trigonal SnMnCdCl6 (P-31c); HSE06; computed band-gap energy: 3.80 eV
CrCaO3, (001) surface slab, thickness ~8 Å, Se replacing the outermost O atoms; HSE06 (remark: doubtful); computed band-gap energy: 0.71 eV